Calculated properties

ScCu$_{2}$ (space group #139) was studied in PBE, where its volume of the conventional unit cell equals 91.90 Å³ and its number of formula units Z equals 2.